{"formula": "Ta5Pd2", "sg": "I4/mmm", "xc": "EAM (force field)", "unit-cell volume [Å³]": 245.3, "number of atoms in the cell": 14, "volume per atom [Å³]": 17.52}
{"formula": "PdB", "sg": "Pnma", "xc": "HSE06", "cell volume V (Z = 4) [Å³]": 83.23}
{"formula": "ThZrO4", "sg": "P4/mmm", "xc": "r²SCAN", "volume of the unit cell (Z = 1) [Å³]": 76.86}
{"formula": "NaLiMg2H6", "sg": "Pmc21", "xc": "r²SCAN", "unit-cell volume (20 atoms) [Å³]": 203.8}
{"formula": "Al4NAs3", "sg": "Cmmm", "xc": "PET-OMAD-S (machine-learned potential)", "unit cell volume (Z = 2) [Å³]": 251.4}
{"formula": "ZrAg5", "sg": "C2/m", "xc": "r²SCAN", "conventional cell volume (Z = 2) [Å³]": 216.5}
{"formula": "In3Ga2AsSb4", "sg": "R3m", "xc": "PBEsol", "unit cell volume (hexagonal axes) [Å³]": 926.7, "number of formula units Z": 3}
{"formula": "Mg3FeO4", "sg": "Cmmm", "xc": "HSE06", "remark": "not the ground state", "cell volume [Å³]": 152.1, "number of atoms in the cell": 16}
{"formula": "Sc4SnTe3", "sg": "Pm-3m", "xc": "PBEsol", "volume of the unit cell [Å³]": 195.8, "number of formula units Z": 1}
{"formula": "ordered In0.5Ga0.5Sb0.75As0.25", "sg": "P3m1", "xc": "PET-MAD-S 1.6 (machine-learned potential)", "cell volume (8 atoms) [Å³]": 243.3}
{"formula": "ordered HgS0.8Se0.2", "sg": "R3m", "xc": "PBE", "cell volume V (hexagonal axes) [Å³]": 833.0, "number of atoms in the cell": 30, "volume per atom [Å³]": 27.77}
{"formula": "MgAg4Sn", "sg": "F-43m", "xc": "HSE06", "cell volume [Å³]": 477.1, "number of atoms in the cell": 24}
{"formula": "Mo4Mn2InO17", "sg": "P-3m1", "xc": "PBE+U", "unit-cell volume [Å³]": 378.2, "number of formula units Z": 1, "volume per atom [Å³]": 15.76}
{"formula": "Co2Ga2Ge", "sg": "P-4c2", "xc": "PBE", "volume of the conventional unit cell (20 atoms) [Å³]": 277.2}
{"formula": "HfInSe", "sg": "P4/nmm", "xc": "MACE-MPA-0 (machine-learned potential)", "volume of the conventional unit cell (6 atoms) [Å³]": 131.6}
{"formula": "AgGaSeTe", "sg": "Cc", "xc": "PBEsol", "unit cell volume [Å³]": 432.1, "number of formula units Z": 4}
{"formula": "La3PS2", "sg": "C2/m", "xc": "r²SCAN", "cell volume [Å³]": 630.7, "number of atoms in the cell": 24, "volume per atom [Å³]": 26.28}
{"formula": "Cd2HgSe2Te", "sg": "P3m1", "xc": "Stillinger-Weber (force field)", "unit cell volume [Å³]": 177.8, "number of atoms in the cell": 6}
{"formula": "Nb5Mo", "sg": "Cmmm", "xc": "PET-OMat-S (machine-learned potential)", "cell volume (Z = 2) [Å³]": 213.8}
{"formula": "L11 NiCu", "xc": "PET-OMat-S (machine-learned potential)", "cell volume (hexagonal axes) [Å³]": 66.99, "number of atoms in the cell": 6, "volume per atom [Å³]": 11.16}
{"formula": "FeCo2Al2", "sg": "I4/mmm", "xc": "r²SCAN", "unit cell volume [Å³]": 123.3, "number of formula units Z": 2}
{"formula": "InGaAl3Sb5", "sg": "Cm", "xc": "PBEsol", "conventional cell volume [Å³]": 603.1, "number of formula units Z": 2, "volume per atom [Å³]": 30.16}
{"formula": "Li2Pd", "sg": "R3m", "xc": "PW91", "cell volume (hexagonal axes, Z = 3) [Å³]": 142.1, "volume per atom [Å³]": 15.79}
{"formula": "CdZn2STe2", "sg": "I-4m2", "xc": "MACE-MPA-0 (machine-learned potential)", "unit cell volume [Å³]": 342.7, "number of formula units Z": 2, "volume per atom [Å³]": 28.55}